DFT results

According to PBE+D3(BJ), a 2D sheet of monoclinic TiSn2S6 [No. 12] (1L) has a cleavage energy Ecl of 0.36 J/m2.
According to PBE+D3(BJ), a 2D sheet of monoclinic CdZnP2S6 [No. 5] (2-layer slab) has a cleavage energy Ecl of 0.31 J/m2.